DFT results

At the DFT (PBE) level, CaFeGa₉ [P6₃/mmc, No. 194] shows a magnetic moment of 0.00 μB per formula unit.
At the r²SCAN+U level, TlPbPuBr₆ [P3̄1c, No. 163] shows a magnetic moment of 5.00 μB/formula unit.
At the r2SCAN meta-GGA level, FePt₃ [P6₃/mmc, No. 194] shows a total magnetic moment of 4.94 μB/formula unit.
At the PBE+U level, AgHgVF6 [P-31c] (remark: another spin order may be lower) shows a magnetic moment of 2.00 μB/formula unit.
According to r2SCAN meta-GGA, RuAgF₆ [R3̄, No. 148] (remark: other calculations of this phase find no net moment) has a net magnetisation of 3.00 μB per formula unit.
According to r2SCAN meta-GGA, WN₂ (tungsten dinitride) [Pn3̄m, No. 224] has a net magnetisation per formula unit of 0.00 μB.
According to r2SCAN meta-GGA, YPd₁₅Sn₄ [P4/mmm, No. 123] has a net magnetisation of 0.00 μB per formula unit.
At the r2SCAN meta-GGA level, Lu₇Ni₂B₄C₇ [I4/mmm, No. 139] shows a net moment of 0.00 μB/formula unit.
At the r²SCAN+rVV10 level, YBr₃Cl₆ [R3̄, No. 148] shows a magnetic moment of 0.00 μB per formula unit.
At the r2SCAN meta-GGA level, CuTiN₂ [P6₃/mmc, No. 194] shows a total spin moment of 0.86 μB/formula unit.
At the r2SCAN meta-GGA level, MnCo₃Ga₂ [P3̄m1, No. 164] (remark: other calculations of this phase find no net moment) shows a net magnetic moment of 4.90 μB/formula unit.
According to r2SCAN meta-GGA, CoPd₄Ni₂Cu [P4mm, No. 99] (remark: another spin order may be lower) has a total spin moment per formula unit of 4.88 μB.
According to r2SCAN meta-GGA, CuMnGaO₄ [C2/c, No. 15] has a net magnetisation per formula unit of 0.00 μB.
At the DFT (PBEsol) level, VFeO₃ [R3c, No. 161] (remark: doubtful; other calculations of this phase find no net moment) shows a net magnetisation of 3.0 μB per formula unit.
At the r²SCAN+rVV10 level, CdZnSi₂As₄ [P222₁, No. 17] shows a net magnetic moment of 0.00 μB/formula unit.
According to DFT (PBE), MoMn₂B₄ [Immm, No. 71] has a total magnetic moment of 3.46 μB per formula unit.
According to r2SCAN meta-GGA, spinel zinc gallium oxide has a total spin moment per formula unit of 0.00 μB.
At the r2SCAN meta-GGA level, Sc₂MoGeC [Cmcm, No. 63] shows a total spin moment of 0.00 μB per formula unit.
According to r2SCAN meta-GGA, Pb₁₅Ti₁₆SnO₄₈ [P4mm, No. 99] has a total magnetic moment of 0.00 μB per formula unit.
According to r2SCAN meta-GGA, La2NpZrN4 [P2/m] has a magnetic moment of 0.00 μB per formula unit.
At the optB86b-vdW level, Si₂Te [Pmmn, No. 59] shows a magnetic moment per formula unit of 0.00 μB.
According to r2SCAN meta-GGA, LaNiZn₄ [P6̄m2, No. 187] has a magnetic moment per formula unit of 0.00 μB.
According to r2SCAN meta-GGA, Zr3Ti2Ga3 [P63/mcm] (remark: the magnetic order is undecided) has a total spin moment per formula unit of 1.79 μB.
According to BLYP, L21 Pd₂HfGa has a total magnetic moment of 0.00 μB/formula unit.
At the r²SCAN+rVV10 level, NaAcBi2Te [P4/nmm] shows a total spin moment of 0.00 μB/formula unit.
According to HSE06 hybrid DFT, Hf2Co6C [Fm-3m] (remark: another spin order may be lower) has a net magnetic moment of 2.15 μB/formula unit.
According to r²SCAN+rVV10, NaTl₃Np₂Te₆ [C2/m, No. 12] has a total spin moment of 0.00 μB/formula unit.
According to r²SCAN+rVV10, CsLi2CuS2 [I4/mmm] has a total magnetic moment per formula unit of 0.00 μB.
According to r2SCAN meta-GGA, Tl5VO4 [Pmn21] has a total spin moment of 0.01 μB/formula unit.
According to r²SCAN+rVV10, AuSnTe [P2₁3, No. 198] has a total spin moment per formula unit of 0.00 μB.
At the r2SCAN meta-GGA level, h-lithium manganese borate shows a net magnetic moment of 0.00 μB per formula unit.
At the HSE12s level, TiZnSn [P6₃/mmc, No. 194] (remark: another spin order may be lower) shows a net magnetisation per formula unit of 1.51 μB.